AgHg2AlS4 [Pmn2_1] was studied in DFT-HSE06, where its unit cell volume equals 378.2 Å³ and its number of formula units Z equals 2.
Within PET-MAD-S 1.6 (machine-learned potential), VMoP2 [Imm2] is found to have a unit cell volume of 110.6 Å³ and a number of atoms in the cell of 8.
Within DFT-PBEsol, SrHfO3 [R-3c] is found to have a unit cell volume (hexagonal axes) of 406.0 Å³ and a number of formula units Z of 6.
Co5Ir [P4/mmm] was studied in OFR2, where its unit cell volume (Z = 1) equals 66.80 Å³.
Sr3CaV4O12 [I4/mmm] was studied in DFT-r2SCAN, where its unit cell volume equals 446.4 Å³ and its number of formula units Z equals 2.
zinc-blende MgSe [F-43m] was studied in DFT-PBEsol, where its unit cell volume (8 atoms) equals 209.2 Å³.
Si3C [P3m1] was studied in Tersoff (force field), where its unit cell volume equals 57.82 Å³ and its number of formula units Z equals 1.
Within DFT-PBEsol, Ba4PtOI2 [P2/m] is found to have a unit cell volume of 266.3 Å³, a number of atoms in the cell of 8 and a volume per atom of 33.29 Å³.
CaCo2P2 [I4/mmm] was studied in DFT-r2SCAN, where its unit cell volume (10 atoms) equals 140.5 Å³ and its volume per atom equals 14.05 Å³.
Within PET-OMAD-S (machine-learned potential), YInN2 [R-3m] is found to have a unit cell volume (hexagonal axes, Z = 3) of 160.3 Å³.
Hf4Zr3GeO16 [P-42m] was studied in DFT-HSE06, where its unit cell volume (24 atoms) equals 261.8 Å³.
CsF3 [R-3m] was studied in DFT-PBEsol, where its unit cell volume (hexagonal axes, Z = 3) equals 225.8 Å³.
Within DFT (LDA), CuInCl4 [I-4] is found to have a unit cell volume of 279.5 Å³ and a number of formula units Z of 2.
ZrTaSi [I4/mmm] was studied in DFT-HSE06, where its unit cell volume equals 216.7 Å³, its number of formula units Z equals 4 and its volume per atom equals 18.06 Å³.
HfSiO4 [I-4m2] was studied in MACE-MPA-0 (machine-learned potential), where its unit cell volume (12 atoms) equals 137.7 Å³ and its volume per atom equals 11.47 Å³.
Within PBE+D3(BJ), SnSSe [Cm] is found to have a unit cell volume (Z = 6) of 434.9 Å³ and a volume per atom of 24.16 Å³.
Si2N2O [Cmc2_1] was studied in PET-OMat-S (machine-learned potential), where its unit cell volume (Z = 4) equals 243.1 Å³ and its volume per atom equals 12.16 Å³.
Within PET-OMat-S (machine-learned potential), MgTiCu2 [P4/mmm] is found to have a unit cell volume (Z = 1) of 60.54 Å³ and a volume per atom of 15.13 Å³.
BPS4 [I-4] was studied in DFT-PBEsol, where its unit cell volume (Z = 2) equals 222.0 Å³.
Li3Ba2MgSb4 [P-4m2] was studied in r²SCAN+rVV10, where its unit cell volume equals 267.0 Å³ and its number of formula units Z equals 1.
Within DFT-r2SCAN, Ta10W [C2/m] is found to have a unit cell volume of 392.0 Å³ and a number of formula units Z of 2.
Within vdW-DF, TaCoPtZn [I-4m2] is found to have a unit cell volume of 118.6 Å³ and a number of atoms in the cell of 8.
L12 Pd3Au [Pm-3m] was studied in DFT-PBE, where its unit cell volume (Z = 1) equals 63.74 Å³ and its volume per atom equals 15.93 Å³.
Within r²SCAN+SOC, Ca2PSb2 [Immm] is found to have a unit cell volume (10 atoms) of 262.2 Å³.
Within DFT-PBEsol, RhRu6 [C2/m] is found to have a unit cell volume of 187.5 Å³ and a number of formula units Z of 2.
Within PET-OMat-S (machine-learned potential), L12 Cu3Ag [Pm-3m] is found to have a unit cell volume (4 atoms) of 53.25 Å³.
Ni9SiSb2 [P-3m1] was studied in DFT-r2SCAN, where its unit cell volume (12 atoms) equals 142.3 Å³.
Within DFT-r2SCAN, ReFe6Ge6 [P6/mmm] is found to have a unit cell volume (13 atoms) of 176.0 Å³.
Within DFT-r2SCAN, ZrIrSi [Pnma] is found to have a unit cell volume (12 atoms) of 192.5 Å³.
LuPtSn2 [P4/mmm] was studied in DFT-PBEsol, where its unit cell volume equals 82.19 Å³ and its number of formula units Z equals 1.
LuNi2Si3 [I4/mmm] was studied in DFT-PBEsol, where its unit cell volume (24 atoms) equals 345.0 Å³.
Within r²SCAN+rVV10, Y2ZnAs2Se [P6_3mc] is found to have a unit cell volume of 287.8 Å³ and a number of formula units Z of 2.